{"compound": "(010)-oriented wolframite NiWO₄ surface", "system": "on: cation", "method": "r2SCAN", "energy of adsorption of H₂O at a metal or metalloid ion site [eV]": -0.98, "energy of adsorption of NH₃ at a metal or metalloid ion site [eV]": -1.24, "relative energy of adsorption ΔEad(H₂O) − ΔEad(NH₃) at a surface metal or metalloid ion [eV]": 0.26}